crystal  space group  functional  chlorine adsorption energy E_ads at the HSE06-D4 level [eV]
Ti₃Be₂N₄(0001) surface  No. 166  the study of adsorption in HSE06+D4 (starting from r2SCAN's structures)  -1.98